{"formula": "Sr-Pd-In-Sn compound Sr2Pd4InSn3", "sg": "No. 115", "xc": "DFT-r2SCAN", "electron occupation of the 5s subshell per tin atom": 1.5, "occupied Sn 5s band center relative to the Fermi level [eV]": -7.55, "electron occupation of the 5p subshell per tin atom": 3.0, "occupied Sn 5p band center relative to the Fermi level [eV]": -2.70}